First-principles data

Sc3Se3S (space group Amm2); r2SCAN+rVV10; unit cell volume (Z = 2) 302.7 Å³